Simulation summary

[DFT (r2SCAN)] Y4PtAg3 (P4/mmm, #123): minimum yttrium–platinum bond distance d_min = 3.03 Å, minimum yttrium–silver bond distance d_min = 3.11 Å
[DFT (r2SCAN)] CuGeP2 (I-42d, #122): minimum copper–phosphorus bond distance d_min = 2.25 Å, minimum germanium–phosphorus bond distance d_min = 2.34 Å